- KNaSmNbO5 (space group P4/nmm): r²SCAN cell volume per atom 14.8 A^3/atom
- Ru₂CoHfB (space group P4/mmm): r²SCAN elastic shear modulus 134 GPa, Young's modulus of elasticity 338 GPa, Poisson's ratio σ 0.26, theoretical density 11.5 g cm⁻³, bulk modulus (K) 232 GPa, elastic anisotropy (universal index) 0.32
- Pb₂Pd (space group I4/mcm), (110) face, outermost layer a half layer of Pb, subsurface Pb: r²SCAN surface formation energy 0.46 J m⁻²
- Be4Te3Se (space group P-4m2), electrons: HSE06 with spin–orbit coupling Seebeck coefficient at 300 K and a carrier concentration of 1e+18 cm⁻³ -404 uV/K, Seebeck coefficient at 300 K and a carrier concentration of 1e+19 cm⁻³ -218 uV/K, Seebeck coefficient at 300 K and a carrier concentration of 1e+20 cm⁻³ -96 uV/K, Seebeck coefficient at 300 K and a carrier concentration of 1e+21 cm⁻³ -28 uV/K
- Ba2MgZn5 (space group P1): r²SCAN ΔE_f -0.17 eV per atom
- Ti₂RhSe₆ (space group C2/m): r²SCAN+rVV10 average Bader volume per Rh atom 15.1 Å3, average Bader volume per Ti atom 9.4 Å3, average Bader volume per Se atom 26.9 Å3
- TaAuF₆ (space group R3̄): r²SCAN m_e* (∥ ab) 1.0 m_0, electron effective mass along the c axis 0.74 m_0
- TlNO₂ (thallium nitrite) (space group P3₁21): r²SCAN (remark: signs depend on the cell's orientation) piezoelectric charge constant (d11) -6.9 pC/N, piezoelectric charge constant (d14) 7.3 pC/N